Computed values

1. Hf10AuSn7 (space group No. 162), tin-119 Mössbauer spectra: r²SCAN mean isomer shift against CaSnO3 or SnO2 1.66 mm/s
2. Zr10Sn7 (space group No. 162), tin-119 Mössbauer spectra: r²SCAN mean isomer shift against CaSnO3 or SnO2 1.72 mm/s